Calculated properties

crystal; symmetry; case; theory; remark; result
2H-molybdenum diselenide; P63/mmc; -; HSE06 + SOC; -; undoped conductivity over relaxation time (900 K) 0.0024 ×10¹⁸ per Ω m s
InRhTeO6; P-31c; -; HSE06; -; calculated band gap 2.34 eV
Ag3Zn4; Immm; -; r2SCAN; -; "mean Bader basin volume (Ag) 17.7 Å³; mean Bader basin volume (Zn) 13.5 Å³"
LiNbO2 (lithium niobite); R3m; -; r2SCAN; -; "electron density of states mass 10 m_e; effective density of conduction states at 300 K 8.1e+20 per cm³; distance to the next conduction band 0.00 eV; hole mass 0.72 m_e; hole density of states mass 0.76 m_e; effective density of valence states at 300 K 1.7e+19 per cm³"
PdCrTe4; C2/m; -; r2SCAN+rVV10; -; "log moment slope with log volume 0.50; hydrostatic bulk modulus 40.2 GPa"
SrYO4; Cm; -; PBEsol; doubtful: a missing or small moment may come from starting with too little spin, or none; lowest optical phonon at the zone centre (negative if imaginary) 107.1 cm⁻¹
cubic scandium oxide; -; F_O–Mg_Sc pair; HSE06; "a level of F_O–Mg_Sc(-2) may be missing; shallow levels aren't counted"; lowest stable charge -2 e
a-Y0.6Mg0.4O1.3 on GaN; -; -; r2SCAN with hybrid band edges; a learned potential made the glass; hole barrier 1.072 eV
Fm-3m NaCl(100) on Fm-3m AgBr(100); -; -; r2SCAN+rVV10 with HSE06 band edges; -; "valence offset (film less substrate) -2.25 eV; conduction offset (film less substrate) 2.49 eV"
RbBeCl3; Cmc21; -; r2SCAN-L; -; volume 25.7 Å³ per atom
CaLa3Co; C2/m; -; r2SCAN; -; "magnetisation 0.013 T; spin polarisation at Fermi level -24 %"
Ba5ZnCd5; Amm2; -1% biaxial strain in the (001) plane; r2SCAN; -; calculated band gap 0.00 eV
fergusonite ytterbium niobate; -; -; HSE06; -; "electronic permittivity 4.38; refractive index 2.09; birefringence 0.098; reflectance below the gap 0.125; electronic polarisability 9.03 Å³ per formula unit"
FeCo6Zn3; P21/m; -; r2SCAN; -; "density 8.69 g/cm³; energy above competing phases 72 meV/atom; cohesive energy 3.75 eV/atom; states at Fermi level 0.35 per eV per atom"
buetschliite-type K2Mn(SeO3)2; -; -; r2SCAN+U; -; "energy above hull 0.0 meV/atom; density 3.78 g/cm³"
K6Na3AlSb4; P63/mmc; at 300 K; r2SCAN+rVV10; -; "frequency below which heat is carried in 100 nm grains (50%) 32 cm-1; frequency below which heat is carried in 100 nm grains (90%) 97 cm-1"
DyTiGe; P4/nmm; Ga at infinite dilution; r2SCAN; "it replaces Ge; with a chemical potential of -2.39 eV for the replaced atom"; heat of solution from its element -1.41 eV
CsBi(SO4)2; R-3; -; r2SCAN shifted to the HSE06 gap + SOC; -; "onset of direct absorption at 1 per μm 4.69 eV; calculated onset above band gap 0.02 eV; onset of direct absorption at 10 per μm 4.69 eV; direct absorption at 589 nm 0.00 per μm; efficiency of an ideal solar cell 0.5 μm thick by direct absorption 0.0 %"
Sn3Se4; R-3m; -; r2SCAN+rVV10; -; "density 6.03 g/cm³; energy above competing phases 39 meV/atom; cohesive energy 3.45 eV/atom; states at Fermi level 0.35 per eV per atom"
BSi2P; I-42d; -; PBEsol+D3; -; lowest optical phonon at the zone centre (negative if imaginary) 193.1 cm⁻¹
Ag6InO8(NO3); Fmm2; -; r2SCAN; -; resistivity times mean free path along worst axis 48.7 ×10⁻¹⁶ Ω m²
Lu(SeO3)Cl; Pnma; -; r2SCAN; -; "shear modulus 25.2 GPa; Young's modulus 64.2 GPa; Poisson ratio 0.28; density 5.26 g/cm³; hydrostatic bulk modulus 38.4 GPa; universal anisotropy index 4.6"
TlHgNpBr6; P312; -; HSE06; -; calculated least direct gap 1.82 eV
Ti2CrIr2AuAl2; P-4m2; -; r2SCAN; -; "log moment slope with log volume 4.22; hydrostatic bulk modulus 191 GPa"